Simulation summary

Task: estimate the DFT (r2SCAN) result for CoIn2Si2 in C2/m.
Answer: unit cell volume (Z = 4) 346.7 Å³

Task: estimate the SevenNet-l3i5 (machine-learned potential) result for elemental iron in Fm-3m.
Answer: cell volume (4 atoms) 42.63 Å³ and volume per atom 10.66 Å³

Task: estimate the r2SCAN+D3(BJ) result for MgAgSeSO6 in Cm.
Answer: volume of the unit cell 277.4 Å³ and number of atoms in the cell 20

Q: What does HISS give for In3Sn in Pm-3m?
A: The unit cell volume is 107.4 Å³ and the number of formula units Z is 1.

Q: What does rSCAN give for zinc-blende SiGe in F-43m?
A: The unit cell volume (8 atoms) is 171.4 Å³ and the volume per atom is 21.42 Å³.

Task: estimate the DFT (r2SCAN) result for MnRe3Ga4Si4 in I4mm.
Answer: unit cell volume 319.1 Å³ and number of formula units Z 2

Q: What does DFT (PBEsol) give for Pb3HgTe4 in R-3m?
A: The cell volume V (hexagonal axes) is 761.1 Å³ and the number of atoms in the cell is 24.

Task: estimate the DFT (r2SCAN) result for Mn2SnNi9 in P-3m1.
Answer: unit-cell volume (Z = 1) 140.1 Å³

Task: estimate the hybrid DFT (HSE06) result for RaPtBr3Cl3 in Cm.
Answer: volume of the unit cell 508.7 Å³, number of formula units Z 2 and volume per atom 31.80 Å³

Task: estimate the DFT (r2SCAN) result for TiRu6Ge6 in P6/mmm.
Answer: volume of the conventional unit cell (Z = 1) 198.5 Å³

Q: What does DFT (r2SCAN) give for ZrRuO4 in I41md?
A: The unit cell volume (Z = 4) is 282.5 Å³.

Task: estimate the r2SCAN+U result for Mn2SiO6 in P42/mnm.
Answer: volume of the unit cell 157.5 Å³, number of atoms in the cell 18 and volume per atom 8.750 Å³

Q: What does r2SCAN+rVV10 give for CuGaGe2P4 in I-4?
A: The cell volume V (16 atoms) is 306.9 Å³.

Q: What does rigid-ion Morse (force field) give for Sc2O3 in R3m?
A: The volume of the unit cell (hexagonal axes, Z = 3) is 189.8 Å³.

Q: What does r2SCAN+rVV10 give for CsK(ClO4)2 in R-3m?
A: The unit cell volume (hexagonal axes) is 586.8 Å³ and the number of formula units Z is 3.

Task: estimate the DFT (r2SCAN) result for Ag5AuSn2 in Pmm2.
Answer: cell volume V (8 atoms) 150.7 Å³